crystal	symmetry	theory	volume-normalised absorption cross-section of a small spherical particle in water over 400–700 nm [μm²/μm³]	volume-normalised absorption cross-section of a small spherical particle in water over 700–1350 nm [μm²/μm³]
ScGa2Al6	C2/m, monoclinic	r2SCAN	6.0	1.9
Sr4Pd3Zn	Pmm2, orthorhombic	r2SCAN	28	8.7
Ba2Au6SnSb	C2/m, monoclinic	r2SCAN	25	5.1
ZrPt4In	Cmcm, orthorhombic	r2SCAN	9.5	3.5